First-principles data

When Ti4NbFe in C2/m is calculated with r2SCAN, the E above hull is 81 meV/atom, the atomization energy per atom is 4.97 eV atom⁻¹, the electronic density of states at the Fermi level N(E_F) is 0.96 per eV per atom, the band value of the electronic specific heat coefficient is 13.56 mJ/(mol K²) and the mass per unit volume is 5.94 g/cc. We ran r2SCAN on Ba₈Pt₂AuIn in P2/m and found that its E above hull is 62 meV/atom, its atomization energy per atom is 3.34 eV atom⁻¹, its electronic density of states at the Fermi level N(E_F) is 0.80 per eV per atom, its band value of the electronic specific heat coefficient is 22.7 mJ/(mol K²), its mass per unit volume is 5.12 g/cc and its formation energy with SOC is -0.529 eV atom⁻¹.